Computed values

formula  symmetry  method  result
RuNiSi4  R-3m  DFT (PBEsol)  unit cell volume (hexagonal axes, Z = 3) 250.3 Å³; volume per atom 13.91 Å³
LaCN2Br  P2_1/m  SevenNet-0 (machine-learned potential)  unit cell volume 172.3 Å³; number of formula units Z 2
RaVF6  R-3m  r²SCAN+U  unit cell volume (hexagonal axes) 357.6 Å³; number of atoms in the cell 24
La2CdZnSb2O2  P-4m2  hybrid DFT (HSE06)  unit cell volume (8 atoms) 178.6 Å³
Tl4BaTe3  P4/ncc  r²SCAN+rVV10  unit cell volume 1130 Å³; number of formula units Z 4
cubic LiI  -  DFT (r2SCAN)  unit cell volume (Z = 4) 215.4 Å³
Cs3Cu3Sb2  R-3m  DFT (r2SCAN)  unit cell volume (hexagonal axes) 841.0 Å³; number of atoms in the cell 24; volume per atom 35.04 Å³
BaMg2PtSi  I4mm  PET-OMAD-S (machine-learned potential)  unit cell volume 229.1 Å³; number of formula units Z 2
BeOsSi  I4mm  DFT (PBEsol)  unit cell volume (6 atoms) 67.59 Å³; volume per atom 11.27 Å³
AgNiZn  P-62m  SevenNet-0 (machine-learned potential)  unit cell volume (9 atoms) 130.3 Å³
KCu2F5  Cmmm  DFT (r2SCAN)  unit cell volume 204.3 Å³; number of formula units Z 2; volume per atom 12.77 Å³
PtCo3Ge2Si2  Pm  DFT (PBEsol)  unit cell volume 102.9 Å³; number of atoms in the cell 8